Calculations on hexagonal tungsten telluride (WTe₂) [P6̄m2] with r2SCAN+rVV10 yield a theoretical V(∂Eg^dir/∂V) of -0.39 eV and a bulk modulus under hydrostatic loading of 30.3 GPa.
Calculations on hexagonal yttrium mononitride (YN) [P6₃/mmc] with SCAN+rVV10 yield a formation energy of -1.97 eV per atom. Experimentally, YN (fcc, Fm-3m) has a formation enthalpy of -71.5 kcal/mol (298 K).
With r2SCAN+rVV10, we obtain for tetragonal RuIn₃(101) on tetragonal SnO₂(110) a work of separation per unit area of 1.51 J m-2, a shortest distance across the interface of 2.20 Å and an interface dipole potential of -1.93 eV.
Calculations on trigonal CsNaPuCl₆ [P3̄1c] with r2SCAN+U yield a convex hull distance ΔE_hull of 18 meV/atom and a ρ_calc of 3.05 g/cm3.
With PBEsol, we obtain for orthorhombic ZnSbP [I2₁2₁2₁] a lowest ω_opt(Γ) (< 0 if imaginary) of 64.52 cm⁻¹.
With r2SCAN, we obtain for trigonal MgAu₆Zn₂ [P3̄m1] a reflectivity at 450 nm of 63 %, a reflectivity at 550 nm of 75 %, a reflectivity at 633 nm of 85 % and a reflectivity at 650 nm of 86 %.
With r2SCAN, we obtain for PaCu4Si3 [P4/mmm] an average partial charge on protactinium by Bader partitioning of 1.67 e, an average partial charge on copper by Bader partitioning of -0.18 e and an average partial charge on silicon by Bader partitioning of -0.31 e.
With HSE06 + spin-orbit coupling, we obtain for orthorhombic La₂CuAlS₅ [Cmc2₁] an intrinsic carrier conc. (T = 900 K) of 7.5e+14 cm^-3.
Calculations on trigonal Hf₂SnS₄Se₂ [P3m1] (+1.5% equibiaxial strain in (0001), other strain components zero) with LDA yield a strain energy Es of 4.819 meV/atom and an average in-plane stress (σxx + σyy)/2 (tensile > 0) of 2.366 GPa.
Calculations on Pm-3m RuAl(110) on P3121 GeO2(10-11) with r2SCAN+rVV10 yield a shortest distance across the interface of 1.87 Å.
With TASK, we obtain for the (0001) surface of trigonal strontium arsenide (Sr₃As₂) [P3̄m1] (6.7 Å slab) a surface ionization energy of 2.70 eV.
Calculations on orthorhombic PuRuB₄ [Pbam] with r2SCAN yield a total DOS at the Fermi energy calculated with SOC of 0.41 per eV per atom.